Ba1 In3 Li1 [I-4m2] / HSE / conventional cell volume 290.1 Å³ / number of formula units Z 2
Bi1 Ca2 N1 [Cmcm] / r²SCAN+rVV10 / conventional cell volume 365.8 Å³ / number of atoms in the cell 16 / volume per atom 22.86 Å³
Cs2 Ga1 I6 Li1 [P4/mmm] / GGA-PBEsol / conventional cell volume 383.7 Å³ / number of formula units Z 1
As1 S4 Tl5 [Cm] / GGA-PBEsol / conventional cell volume (Z = 2) 568.6 Å³
Ge1 Si5 V3 [C2] / r²SCAN-L / conventional cell volume 232.2 Å³ / number of formula units Z 2 / volume per atom 12.90 Å³
rhodium oxyhydroxide (RhO(OH)) [Pmn21] / r²SCAN+rVV10 / conventional cell volume (Z = 4) 130.2 Å³
N1 Si1 Ti2 [R-3m] / GGA-PBEsol / conventional cell volume (hexagonal axes) 147.3 Å³ / number of formula units Z 3 / volume per atom 12.28 Å³
In2AlPSb2 [P3m1] / PBE+D4 / conventional cell volume (6 atoms) 179.2 Å³